Computed values

With r²SCAN, we obtain for inverse spinel MgIn2O4 in Imma, No. 74 a splitting of the top two valence bands of 0.00 eV.